First-principles data

Ca2Ru7B8 (calcium ruthenium boride) (P4_2/m) was studied in r²SCAN, where its unscreened plasma frequency equals 1.94 eV, its RMS Fermi velocity equals 2.46 ×10⁵ m/s, its ρ0λ product equals 35.1 ×10⁻¹⁶ Ω m², its lowest free-carrier plasma energy equals 1.82 eV, its largest intraband plasma frequency equals 2.16 eV and its ρλ along the most favorable axis equals 28.7 ×10⁻¹⁶ Ω m².
Within r²SCAN, arsenic substituting for oxygen (AsO) in amorphous La–Al–O (20 at.% La, 20 at.% Al and 60 at.% O) (mean over sites) (remark: the same calculation in HSE06 failed its lab check; a learned potential made the glass) is found to have a (+/0) charge transition level above the VBM of 2.39 eV, a (0/-) charge transition level above the VBM of 2.14 eV and a (+/-) charge transition level above the VBM of 2.27 eV.
HTeSe2 (C2/m) was studied in r2SCAN+rVV10, where its hyperbolic bandwidth equals 2.29 eV and its interband ε2 averaged over 800–2500 nm equals 8.8.
Within r²SCAN, a neutral selenium monovacancy (VSe) (site 1 of 7) in Cd6HgSe7 (cadmium mercury selenide) (R3m) (42-atom cell) is found to have an avg. 1NN radial relaxation around the defect (+ outward, − inward) of -0.325 angstrom and a maximum host-atom displacement of 0.698 angstrom.
CdSe/Zn0.5625Mg0.4375Te on ZnTe(001) was studied in HSE06 + spin-orbit coupling, where its electron barrier from CdSe into Zn0.5625Mg0.4375Te equals 1.52 eV, its hole barrier from CdSe into Zn0.5625Mg0.4375Te equals -0.560 eV, its computed energy gap of CdSe equals 1.38 eV and its computed energy gap of Zn0.5625Mg0.4375Te equals 2.35 eV.
Within rev-vdW-DF2, UFe4Si4 (I4/m) (remark: not the ground state) is found to have a computed Eg of 0.0 eV.
TiWC2 (titanium tungsten carbide) (R-3m) was studied in r²SCAN, where its unscreened plasma energy of the conduction electrons equals 5.65 eV, its lowest bare plasma energy over all polarisations equals 4.90 eV, its LSPR quality factor −ε′/ε″ (λ = 633 nm) equals 0.14, its percentage of solar radiation absorbed by an opaque slab equals 40 %, its fraction of daylight transmitted by a 10-nm-thick film equals 37 % and its hyperbolic bandwidth equals 0.00 eV.
Within PBEsol, cobalt substituting for iron (Co_Fe) in V5MoFe2 intermetallic (I4/mmm) (12.5% Co) is found to have a density of electronic states g(E) within roughly 0.4 eV on either side of the Fermi level of 0.852 states/eV per atom, a degree of spin polarisation around EF of 2.90 %, a net μ_spin per cell of 0.623 Bohr magnetons and a largest local spin magnetic moment μ_spin of 0.430 Bohr magnetons.
Within HSE06, HgRuF5 (mercury ruthenium fluoride) (C2/c) is found to have a maximum absolute local magnetic moment on Ru (atomic-sphere integration) of 0.64 Bohr magnetons.
Within r²SCAN, Sc2Si9B36C (Cm) is found to have a K0 of 173 GPa.
Within r²SCAN, Ti2IrZn2 intermetallic (Cmmm) is found to have an average atomic basin volume of titanium from Bader analysis of 10.5 Å^3, an average atomic basin volume of iridium from Bader analysis of 22.4 Å^3 and an average atomic basin volume of zinc from Bader analysis of 15.5 Å^3.
Within r2SCAN+rVV10, C10H10Cl2CoN2O2 (C2/c) is found to have a principal EFG component Vzz at the Cl site of 8.61 ×10²¹ V/m², an EFG asymmetry (Cl) of 0.11, a size of the Cl NMR quadrupolar coupling CQ of 17.0 MHz and a highest nuclear quadrupole resonance frequency of chlorine of 8.52 MHz.